Within r2SCAN meta-GGA, Li7PuO6 in R3, #146 is found to have a cell volume V (hexagonal axes) of 420.4 Å³ and a number of atoms in the cell of 42. Within r2SCAN meta-GGA, CsTiTa2S6 in P63/mcm, #193 is found to have a volume of the conventional unit cell (20 atoms) of 533.6 Å³. MoCo3Ni3 in Imm2, #44 was studied in r2SCAN meta-GGA, where its volume of the unit cell equals 159.0 Å³ and its number of atoms in the cell equals 14. TiPtAl2 in P4/mmm, #123 was studied in TM, where its volume of the conventional unit cell (Z = 1) equals 60.19 Å³. Within r2SCAN meta-GGA, Y2CF2 in P-3m1, #164 is found to have a conventional cell volume (Z = 1) of 73.50 Å³. C16H12ClN3S in P-1 was studied in r2SCAN+rVV10, where its volume of the unit cell (Z = 2) equals 689.0 Å³ and its volume per atom equals 10.44 Å³. Mo3Cu in Pm-3m, #221 was studied in GGA-PBEsol, where its volume of the unit cell (4 atoms) equals 57.11 Å³. RhPt in R-3m, #166 was studied in PET-MAD-S 1.6 (machine-learned potential), where its unit cell volume (hexagonal axes) equals 175.4 Å³, its number of formula units Z equals 6 and its volume per atom equals 14.61 Å³. Within r2SCAN meta-GGA, TiRu2 in P-3m1, #164 is found to have a unit-cell volume (Z = 1) of 42.78 Å³. Li3TbSc2Se6 in C2/m, #12 was studied in r2SCAN meta-GGA, where its cell volume equals 517.2 Å³, its number of atoms in the cell equals 24 and its volume per atom equals 21.55 Å³. Ti2GeN in R-3m was studied in SevenNet-0 (machine-learned potential), where its conventional cell volume (hexagonal axes, 12 atoms) equals 157.6 Å³. MoTiSi2 in P-6m2, #187 was studied in GGA-PBE, where its unit-cell volume equals 59.94 Å³ and its number of formula units Z equals 1. Within vdW-DF3-opt1, Nb3In in P4/mmm, #123 is found to have a cell volume V (4 atoms) of 74.00 Å³ and a volume per atom of 18.50 Å³. SrMn2As2 in P-3m1, #164 was studied in r2SCANh, where its conventional cell volume equals 118.1 Å³ and its number of atoms in the cell equals 5. Within MACE-MPA-0 (machine-learned potential), MoWIr6Ge8 in R3, #146 is found to have a cell volume V (hexagonal axes, 48 atoms) of 725.2 Å³ and a volume per atom of 15.11 Å³. Within GGA-PBE, RbScCl3 in P63/mmc, #194 is found to have a volume of the unit cell (10 atoms) of 286.1 Å³. Within GGA-PBEsol, kappa-Co3AlC is found to have a volume of the unit cell (Z = 1) of 49.82 Å³. HfZrRuCo in F-43m, #216 was studied in r2SCAN meta-GGA, where its unit cell volume equals 268.1 Å³, its number of formula units Z equals 4 and its volume per atom equals 16.75 Å³. Within HSE06 hybrid DFT, Sn2Sb2Se5 in P-3m1, #164 is found to have a unit cell volume of 256.1 Å³, a number of formula units Z of 1 and a volume per atom of 28.46 Å³. Ca(SH)Br in P63mc, #186 was studied in r2SCAN+rVV10, where its conventional cell volume equals 194.6 Å³ and its number of formula units Z equals 2. Within r2SCAN meta-GGA, BaSnO3 in R-3 is found to have a unit-cell volume (hexagonal axes) of 486.5 Å³ and a number of atoms in the cell of 30. Within DFT-LDA, MgRh2NiC in P4/mmm is found to have a conventional cell volume (Z = 1) of 59.80 Å³ and a volume per atom of 11.96 Å³. zinc-blende CdSe in F-43m was studied in PBEsol+D3(BJ), where its unit cell volume equals 217.1 Å³ and its number of formula units Z equals 4. Within r2SCAN+rVV10, BaBi2CuS4 in Cmcm, #63 is found to have a unit cell volume of 778.2 Å³ and a number of formula units Z of 4. InAl2As3 in I-4m2 was studied in LAK, where its unit cell volume equals 305.9 Å³ and its number of formula units Z equals 2. Within GGA-PBE, In4P2AsSb in Cm, #8 is found to have a cell volume of 473.3 Å³, a number of formula units Z of 2 and a volume per atom of 29.58 Å³. Within optB88-vdW, ZrSi in Cmmm, #65 is found to have a unit cell volume of 73.97 Å³ and a number of formula units Z of 2. Within PET-OMAD-S (machine-learned potential), WPtNi2Al4 in R3m, #160 is found to have a volume of the conventional unit cell (hexagonal axes, 24 atoms) of 317.9 Å³. Within optB88-vdW, rock-salt LuS in Fm-3m is found to have a unit cell volume (Z = 4) of 155.5 Å³. Within r2SCAN meta-GGA, alpha-quartz SiO2 is found to have a volume of the unit cell (9 atoms) of 113.9 Å³. KLaS2 in R-3m, #166 was studied in GGA-PBEsol, where its volume of the conventional unit cell (hexagonal axes) equals 338.1 Å³ and its number of formula units Z equals 3. CuPdO2 in I4122, #98 was studied in r2SCAN+U, where its volume of the unit cell (16 atoms) equals 185.9 Å³.